{"compound": "orthorhombic strontium bismuth tantalate (100) grown on tetragonal zinc germanium phosphide (100)", "method": "r²SCAN+rVV10", "interfacial work of separation [J/m2]": 1.53, "shortest nearest-neighbor distance across the interface [angstrom]": 1.81, "interface dipole (ID) [eV]": 0.67}
{"compound": "cubic MgNbIrZn", "space_group": "F-43m", "method": "DFT-r2SCAN", "electron effective mass m* [m_e]": 0.39}
{"compound": "TaNi2Au", "space_group": "I-4m2", "method": "DFT-r2SCAN", "optical reflectivity R at 450 nm [%]": 58, "optical reflectivity R at 550 nm [%]": 55, "optical reflectivity R at 633 nm [%]": 53, "optical reflectivity R at 650 nm [%]": 53}
{"compound": "triclinic SbAs7O12", "space_group": "P1", "method": "DD-r²SCANH", "calculated lowest direct bandgap [eV]": 4.532}
{"compound": "triclinic La4Cu6MnS10", "space_group": "P-1", "method": "DFT-r2SCAN", "max. phonon frequency [1/cm]": 341, "highest long-wavelength LO phonon frequency ω_LO [1/cm]": 339, "phonon band center [1/cm]": 169, "Debye temperature from the mean phonon frequency [K]": 324, "largest frequency gap in the phonon band structure [1/cm]": 18, "zero-point energy [meV per atom]": 31.5}
{"compound": "orthorhombic SnGe4Se5", "space_group": "Immm", "system": "+2% uniaxial strain parallel to [001]", "method": "WC", "calculated band-gap energy [eV]": 0.00}
{"compound": "monoclinic CuInHfSe3", "space_group": "P2_1/m", "method": "DFT-HSE06", "calculated band-gap energy [eV]": 1.07}
{"compound": "orthorhombic ZrNbWN5", "space_group": "Pnma", "method": "DFT-r2SCAN", "crystal density [g/cm3]": 7.06, "cohesion energy [eV/atom]": 6.50}
{"compound": "cubic K2UZrO6", "space_group": "Fm-3m", "method": "DFT-r2SCAN", "shear modulus G [GPa]": 82.9, "Young's modulus E [GPa]": 211, "Poisson coefficient": 0.27, "crystal density [g/cm3]": 5.68, "modulus of hydrostatic compression [GPa]": 152, "universal elastic anisotropy (A_U)": 0.53}
{"compound": "Co7Sn8", "space_group": "P2/m", "method": "DFT-r2SCAN", "ħω_p [eV]": 3.49, "root-mean-square Fermi velocity [×10⁵ m/s]": 4.64, "ρλ [×10⁻¹⁶ Ω m²]": 20.7, "lowest Drude plasma frequency [eV]": 1.97, "largest intraband plasma frequency [eV]": 4.75, "electrical resistivity times electron mean free path (ρ·λ) for transport along the best axis [×10⁻¹⁶ Ω m²]": 11.8}
{"compound": "NiGa2S4", "space_group": "P-3m1", "system": "(0001) surface, ending in S over Ga", "method": "r²SCAN+rVV10", "local magnetic moment of the topmost Ni atoms [μ_B]": 1.41}
{"compound": "orthorhombic Zr2VCo2", "space_group": "Immm", "method": "DFT-r2SCAN", "interband part of Im ε(ω) at a photon energy of 0.5 eV": 77, "interband part of Im ε(ω) at a photon energy of 0.75 eV": 68, "interband part of Im ε(ω) at a photon energy of 1 eV": 53, "interband part of Im ε(ω) at a photon energy of 1.25 eV": 38, "interband part of Im ε(ω) at a photon energy of 1.5 eV": 33, "interband part of Im ε(ω) at a photon energy of 2 eV": 33}
{"compound": "ZrNCl", "space_group": "R-3m", "system": "neutral N vacancy, N-rich", "method": "r²SCAN+rVV10", "formation energy without structural relaxation [eV]": 4.03}
{"compound": "orthorhombic CeNiSn", "space_group": "Pnma", "method": "DFT-r2SCAN", "shear modulus G [GPa]": 28.6, "Young's modulus E [GPa]": 75.9, "Poisson coefficient": 0.33, "crystal density [g/cm3]": 8.13, "modulus of hydrostatic compression [GPa]": 71.9, "universal elastic anisotropy (A_U)": 2.2}
{"compound": "tetragonal Mn2Au6Zn", "space_group": "P4_2/mnm", "method": "r²SCAN with spin–orbit coupling", "MAE/V [MJ/m³]": 1.13, "magnetic anisotropy energy (MAE) [meV per magnetic atom]": 0.52, "μ₀H_a [T]": 4.1, "magnetic hardness parameter": 1.73, "upper bound on (BH)_max [kJ/m³]": 94, "spin magnetization [T]": 0.69}
{"compound": "Sc3Cu2Ga3", "space_group": "Cmcm", "method": "DFT-r2SCAN", "remark": "metallic, and in good metals electrons carry most of the heat", "K/G": 1.65, "longitudinal sound velocity [km/s]": 5.61, "sound velocity v_T (shear mode) [km/s]": 3.25, "v_m [km/s]": 3.60, "T_D [K]": 415, "minimum lattice thermal conductivity [W/mK]": 1.0}
{"compound": "Ca2MgSb2", "space_group": "Cmc21", "method": "r²SCAN+rVV10 and r²SCAN", "conduction-band Fröhlich electron–phonon coupling constant": 0.747, "polaron binding energy for electrons [meV]": 18, "conduction-band polaron mass [m_e]": 0.36, "valence-band Fröhlich constant": 0.750, "polaronic binding energy of a hole [meV]": 19, "effective mass of the hole polaron [m_e]": 0.42}
{"compound": "monoclinic NbCo2B", "space_group": "P2_1/c", "method": "r²SCAN, for the best-conducting or the mean polarisation", "remark": "above a zero of ε1 at 9.81 eV that is too damped to count", "energy of the first plasmon for the polarisation of highest conductivity or averaged over polarisations [eV]": 21.65}
{"compound": "Ni2Ge on Ge(111)", "method": "DFT-r2SCAN", "interface energy [J/m2]": 0.427}
{"compound": "iridium(110) contact to single-layer molybdenum disulfide", "method": "r²SCAN+rVV10", "ideal work of separation (unrelaxed) [J/m2]": 1.94, "sheet-to-surface distance [angstrom]": 2.15, "work function Φ of the contact [eV]": 4.88}
{"compound": "hexagonal EuZnGe(10-12) surface", "space_group": "P6_3/mmc", "system": "terminated by ZnGe over 2 Eu", "method": "DFT-r2SCAN", "work function φ [eV]": 3.57}
{"compound": "orthorhombic Ba2TaO5", "space_group": "Pnma", "method": "DFT-HSE06", "maximum magnitude of the atomic-sphere moment μ(O) [μ_B]": 0.65}
{"compound": "hexagonal K2SiF6", "method": "DFT-r2SCAN", "K/G": 1.91, "longitudinal sound velocity [km/s]": 4.18, "sound velocity v_T (shear mode) [km/s]": 2.32, "v_m [km/s]": 2.58, "T_D [K]": 321, "minimum lattice thermal conductivity [W/mK]": 0.85}
{"compound": "cubic Mg3ZnSe4", "space_group": "P-43m", "method": "DFT-r2SCAN", "Kurtz–Perry effective second-harmonic generation coefficient d_KP [pm/V]": 4.66, "largest nonlinear optical coefficient d with fundamental and second harmonic polarised in the same direction [pm/V]": 6.37, "refraction index": 2.169, "Miller's rule coefficient Δ [pm/V]": 0.092}